Simulation summary

* K2GeSi [P23]: r²SCAN net magnetic moment 0.00 μB per atom
* PbBi7O8Cl8 [I4mm]: HSE06+D3 density 7.93 g/cm³
* LiAgIn2Se4 [I-4], +2% isotropic strain within the (100) plane: r²SCAN hole mass (harmonic mean over directions) 0.363 m_e, energy relative to the unstrained cell 2.674 meV/atom, mean in-plane stress, positive in tension 0.775 GPa
* La2WO6 [P21/c]: r2SCAN+U computed band gap 3.79 eV